Calculations on CsRbMg2P2 [P4mm] with PET-OMAD-S (machine-learned potential) yield a volume of the conventional unit cell (6 atoms) of 163.0 Å³.
Calculations on CSi5 [C2/m] with PET-OMAD-S (machine-learned potential) yield a volume of the conventional unit cell (Z = 4) of 402.9 Å³.
With rVV10, we obtain for BiInSb2Te6 [R3m] a volume of the conventional unit cell (hexagonal axes) of 1026 Å³, a number of formula units Z of 3 and a volume per atom of 34.20 Å³.
Calculations on Si2Te [Cmcm] with HSE06+D3 yield a volume of the conventional unit cell of 295.0 Å³ and a number of atoms in the cell of 12.
Calculations on RbKSi4O9 [P-1] with r²SCAN yield a volume of the conventional unit cell (60 atoms) of 1066 Å³.
With GGA-PBE, we obtain for AgSbHf2O6 [R3] a volume of the conventional unit cell (hexagonal axes, Z = 3) of 474.9 Å³.
Calculations on Co2C [Pbcn] with GGA-PBEsol yield a volume of the conventional unit cell (12 atoms) of 105.2 Å³.
Calculations on defect stannite ZnIn2Se4 [I-42m] with DFT-LDA yield a volume of the conventional unit cell (Z = 2) of 363.1 Å³.